## Zr3ZnN (Cmcm)
PET-OMat-S (machine-learned potential) results
unit cell volume: 345.1 Å³
number of formula units Z: 4